DFT results

1. RbCdInBi2 (P2/m): r²SCAN+rVV10 unit-cell volume (10 atoms) 361.2 Å³
2. AuMg6Pd (I4/mmm): r2SCAN volume of the conventional unit cell 307.4 Å³, number of atoms in the cell 16, volume per atom 19.21 Å³
3. SiZr (P63/mmc): PET-MAD-S 1.6 (machine-learned potential) unit-cell volume 99.26 Å³, number of atoms in the cell 4, volume per atom 24.81 Å³
4. Al6MgO12Zn2 (P-3m1): r2SCAN unit cell volume 395.6 Å³, number of formula units Z 2
5. Ca2GeSe4 (Ama2): r2SCAN unit cell volume (28 atoms) 747.1 Å³, volume per atom 26.68 Å³
6. Mg2SiO4 (Imma): MACE-MPA-0 (machine-learned potential) cell volume (28 atoms) 278.8 Å³, volume per atom 9.955 Å³
7. MoW3 (P4/nmm): MACE-MPA-0 (machine-learned potential) unit-cell volume 127.4 Å³, number of atoms in the cell 8
8. fluorite-type F2Sr: MS2 volume of the conventional unit cell 194.2 Å³, number of formula units Z 4, volume per atom 16.18 Å³
9. PtV (Pm-3m): r2SCAN unit cell volume (2 atoms) 30.16 Å³
10. ClIK2O6 (Pm): MACE-MPA-0 (machine-learned potential) cell volume V 203.3 Å³, number of atoms in the cell 10
11. CaTiSeO6 (P312): SevenNet-l3i5 (machine-learned potential) unit-cell volume 112.0 Å³, number of atoms in the cell 9
12. Ga2PSb (R3m): BEEF-vdW volume of the unit cell (hexagonal axes) 307.9 Å³, number of formula units Z 3
13. F6PdSc (P-1): r²SCAN+SOC unit-cell volume (8 atoms) 108.6 Å³
14. SeSn (Pm-3m): WC volume of the unit cell 46.81 Å³, number of formula units Z 1
15. CdCu2S4Sn (C2): PBE+D3(BJ) unit cell volume (Z = 2) 280.6 Å³
16. HgMgTe3Zn (P3m1): LDA unit cell volume (6 atoms) 183.8 Å³
17. Ag3BaSc2 (P4/mmm): mBEEF unit cell volume (Z = 1) 142.7 Å³, volume per atom 23.78 Å³
18. fluorite-type O2Si (Fm-3m): PBE+D3 conventional cell volume 96.75 Å³, number of atoms in the cell 12, volume per atom 8.062 Å³
19. Si3Sn (Cmcm): MACE-MPA-0 (machine-learned potential) conventional cell volume 379.0 Å³, number of formula units Z 4, volume per atom 23.68 Å³
20. Na3AsS4 (I-43m): r²SCANh conventional cell volume 346.7 Å³, number of formula units Z 2, volume per atom 21.67 Å³
21. AsMgPPb (I212121): PET-MAD-S 1.6 (machine-learned potential) conventional cell volume 446.0 Å³, number of atoms in the cell 16
22. NiAl2 (Fm-3m): PBEsol unit-cell volume 178.7 Å³, number of atoms in the cell 12, volume per atom 14.89 Å³
23. Ag4InSb4Sn3 (Pm): SG4 unit cell volume (12 atoms) 274.9 Å³
24. HfNb2Ru3 (P4/mmm): HSE06 unit cell volume 95.76 Å³, number of atoms in the cell 6, volume per atom 15.96 Å³
25. PdW (P4/nmm): HSE06 volume of the unit cell (4 atoms) 61.51 Å³
26. BeO4W (I-4): r²SCAN+rVV10 unit-cell volume 215.6 Å³, number of atoms in the cell 12, volume per atom 17.97 Å³
27. PbPd6Sb (P4/mmm): r2SCAN unit cell volume (8 atoms) 132.9 Å³
28. Ga2In2PSb3 (P3m1): HSE06 unit cell volume 237.7 Å³, number of formula units Z 1, volume per atom 29.72 Å³
29. B2Os2Y (Fddd): PBE cell volume V (Z = 8) 588.0 Å³, volume per atom 14.70 Å³
30. Pd2Si2Y (I4/mmm): PBEsol unit cell volume (Z = 2) 166.2 Å³
31. MgYPt2Si2 (P-3m1): r²SCAN+SOC cell volume V 104.5 Å³, number of atoms in the cell 6
32. CsCl-type CsAu (Pm-3m): r²SCAN0 unit-cell volume 79.88 Å³, number of atoms in the cell 2